[r2SCAN+rVV10] Au(111) on Ta3N5(110) (pseudobrookite structure): interfacial distance = 2.17 Å
[r2SCAN+rVV10] Ru(0001)/α-silicon nitride-type Si3N4(10−10) interface: interfacial distance = 1.89 Å